Within PW91, AsBiNa₆ in No. 187 is found to have a conventional cell volume (Z = 1) of 231.0 Å³.